Calculated properties

At the r2SCAN+U+rVV10 level, CsTlCoCl6 in #5 shows an electron mass (at 2° from a) of 1.9 m_e, an electron mass (at 2° from the normal to the ab plane) of 2.4 m_e and an electron mass (along b) of 3.1 m_e.
At the r2SCAN level, Fr3CmSb2O6 in #164 shows an electron mass (in the ab plane) of 1.4 m_e and an electron mass (along c) of 5.2 m_e.
At the r2SCAN level, KTl3F6 in #87 shows an electron mass (in the ab plane) of 0.92 m_e and an electron mass (along c) of 1.6 m_e.
According to r2SCAN, LiSr2AgO4 in #123 has an electron mass (in the ab plane) of 0.76 m_e and an electron mass (along c) of 5.5 m_e.
According to r2SCAN+rVV10, Cs3PmAc2Se6 in C2/m has an electron mass (along b) of 0.48 m_e, an electron mass (at 9° from a) of 0.50 m_e and an electron mass (at 9° from the normal to the ab plane) of 0.60 m_e.
According to r2SCAN, Cu4O(PO4)2 in #2 has an electron mass (at 19° from the normal to the ab plane) of 9.6 m_e, an electron mass (at 17° from [1−10]) of 11 m_e and an electron mass (at 20° from [110]) of 17 m_e.
At the r2SCAN+rVV10 level, Ba2YGaS5 in Cmc21 shows an electron mass (along a) of 0.19 m_e, an electron mass (along c) of 0.55 m_e and an electron mass (along b) of 1.3 m_e.
According to r2SCAN+rVV10, ordered Zr0.5Ti0.5S2 in #10 has an electron mass (at 6° from the normal to the bc plane) of 0.55 m_e, an electron mass (along b) of 0.61 m_e and an electron mass (at 6° from c) of 2.4 m_e.
At the r2SCAN level, FrSeF6 in #166 shows an electron mass (in the ab plane) of 6.3 m_e and an electron mass (along c) of 7.7 m_e.
At the r2SCAN level, CaHfO3 in #167 shows an electron mass (in the ab plane) of 0.69 m_e and an electron mass (along c) of 0.77 m_e.
At the r2SCAN+rVV10 level, CsCuPaTe3 in #63 shows an electron mass (along a) of 3.8 m_e, an electron mass (along c) of 11 m_e and an electron mass (along b) of 18 m_e.
According to r2SCAN+rVV10, YBiOS2 in #129 has an electron mass (in the ab plane) of 0.13 m_e and an electron mass (along c) of 8.2 m_e.
According to r2SCAN+rVV10, C12H12ClFN2O3 in #2 has an electron mass (at 18° from [110]) of 4.1 m_e and an electron mass (at 22° from [1−10]) of 20 m_e.
According to r2SCAN+rVV10, SmErS2Br2 in #25 has an electron mass (along a) of 0.59 m_e, an electron mass (along c) of 0.94 m_e and an electron mass (along b) of 1.6 m_e.
According to r2SCAN, Tl2Cr2AsS6 in C2/m has an electron mass (at 4° from [101]) of 1.6 m_e, an electron mass (along b) of 3.0 m_e and an electron mass (at 9° from [10−1]) of 4.8 m_e.
According to r2SCAN+rVV10, C3H14Cl5N in #9 has an electron mass (at 12° from [101]) of 0.58 m_e, an electron mass (along b) of 0.67 m_e and an electron mass (at 17° from [10−1]) of 0.70 m_e.
At the r2SCAN+rVV10 level, C18H18N4O6 in #1 shows an electron mass (at 4° from a) of 3.3 m_e and an electron mass (at 4° from b) of 11 m_e.
According to r2SCAN+rVV10, La2H2I3Cl in #156 has an electron mass (in the ab plane) of 1.3 m_e.
According to r2SCAN+rVV10, SbBO3 in #9 has an electron mass (at 5° from c) of 0.74 m_e, an electron mass (at 5° from the normal to the bc plane) of 1.4 m_e and an electron mass (along b) of 6.4 m_e.
At the r2SCAN level, Sr2Cu3O4Br2 in I4/mmm shows an electron mass (in the ab plane) of 0.70 m_e.
According to r2SCAN, Ac2H2TeS in P-3m1 has an electron mass (in the ab plane) of 0.33 m_e and an electron mass (along c) of 0.50 m_e.
At the r2SCAN level, ordered Sr0.5Ca1.5Ge in #26 shows an electron mass (along a) of 0.13 m_e, an electron mass (along b) of 0.64 m_e and an electron mass (along c) of 0.70 m_e.
According to r2SCAN+U, KFe(SeO4)2 in #148 has an electron mass (in the ab plane) of 9.6 m_e.
According to r2SCAN+rVV10, NbSeI3 in #15 has an electron mass (at 3° from c) of 0.93 m_e, an electron mass (along b) of 6.8 m_e and an electron mass (at 3° from the normal to the bc plane) of 8.3 m_e.